At the r2SCAN+rVV10 level, TlNbO3 (thallium niobate) [R-3] shows a hydrostatic bulk modulus of 30.7 GPa.

According to r2SCAN+rVV10, Ca6P3N [R-3] has a hydrostatic bulk modulus of 40.2 GPa.

According to r2SCAN meta-GGA, Y2Ti2SiO9 [C2/m] has a hydrostatic bulk modulus of 159 GPa.

At the r2SCAN meta-GGA level, La2RhPtSi4 [Amm2] shows a hydrostatic bulk modulus of 115 GPa.